First-principles data

Task: estimate the r2SCAN+rVV10 result for Na3EuI6 (C2).
Answer: ⟨q_Bader⟩(Na) 0.86 e, ⟨q_Bader⟩(Eu) 1.72 e and ⟨q_Bader⟩(I) -0.72 e